First-principles data

UMoC2 in Pnma, #62 / r2SCAN meta-GGA / conventional cell volume (Z = 4): 199.8 Å³
Mn5Ni in P4/mmm, #123 / DFT (PBEsol) (remark: doubtful) / conventional cell volume (Z = 1): 62.67 Å³ / volume per atom: 10.45 Å³
Ca4AgAu2Bi in R-3m, #166 / HSE06 hybrid DFT / volume of the conventional unit cell (hexagonal axes): 650.1 Å³ / number of formula units Z: 3 / volume per atom: 27.09 Å³
Hf5IrBi2 in I4/mcm, #140 / r2SCAN+rVV10 / unit cell volume: 687.0 Å³ / number of formula units Z: 4
gamma-InSe in R3m / HSE06+D3 / volume of the conventional unit cell (hexagonal axes, 12 atoms): 360.8 Å³ / volume per atom: 30.06 Å³
CAsOF7 in P2_1/c, #14 / rev-vdW-DF2 / unit cell volume: 562.4 Å³ / number of atoms in the cell: 40
BaSiF6 in Fm-3m, #225 / DFT-LDA / cell volume (Z = 4): 602.8 Å³
rocksalt SrTe in Fm-3m, #225 / r2SCAN+rVV10 / unit cell volume: 296.2 Å³ / number of atoms in the cell: 8
La3Y3Mg2InAl3 in Imm2 / PET-OMat-S (machine-learned potential) / cell volume: 649.3 Å³ / number of formula units Z: 2
Li2BeSiO4 in Pc / DFT (PBEsol) / volume of the unit cell (Z = 2): 141.7 Å³ / volume per atom: 8.856 Å³
AlB5P6 in P-62m, #189 / GFN1-xTB (tight binding) / unit cell volume: 209.7 Å³ / number of formula units Z: 1 / volume per atom: 17.47 Å³
KGaGeBrCl5 in P1, #1 / DFT (PBEsol) / unit cell volume: 257.7 Å³ / number of atoms in the cell: 9
alpha-Zr / DFT-LDA / unit cell volume (2 atoms): 43.61 Å³
YPd3Ga4 in P4/mmm, #123 / r2SCAN-L / unit cell volume (8 atoms): 146.2 Å³
CaCO3 in R32, #155 / CHGNet 0.3.0 (machine-learned potential) / volume of the unit cell (hexagonal axes, 15 atoms): 193.0 Å³
SrCaIrRh3 in R3m, #160 / DFT (PBEsol) / unit cell volume (hexagonal axes, 18 atoms): 324.6 Å³
Ca2CrMoO8 in I-4m2, #119 / vdW-DF2 / cell volume (24 atoms): 364.5 Å³ / volume per atom: 15.19 Å³
Cs4TeO5 in I4 / r2SCAN+rVV10 / cell volume V (20 atoms): 459.0 Å³ / volume per atom: 22.95 Å³
AlIn3 in Pm-3m, #221 / DFT (PBEsol) / volume of the conventional unit cell (4 atoms): 94.23 Å³
rocksalt RbBr / PBE+D4 / unit cell volume: 336.5 Å³ / number of formula units Z: 4 / volume per atom: 42.06 Å³
La2NiRuO6 in P2_1/c, #14 / r2SCAN meta-GGA / cell volume (20 atoms): 245.2 Å³ / volume per atom: 12.26 Å³
BaCaAu2P2 in P-3m1, #164 / r2SCAN meta-GGA / volume of the unit cell: 138.8 Å³ / number of formula units Z: 1 / volume per atom: 23.13 Å³
Sn3Si7 in Cm, #8 / DFT (PBEsol) / volume of the unit cell: 477.9 Å³ / number of formula units Z: 2
NaSbSe2 in R-3m, #166 / PET-OMat-S (machine-learned potential) / conventional cell volume (hexagonal axes, 12 atoms): 317.6 Å³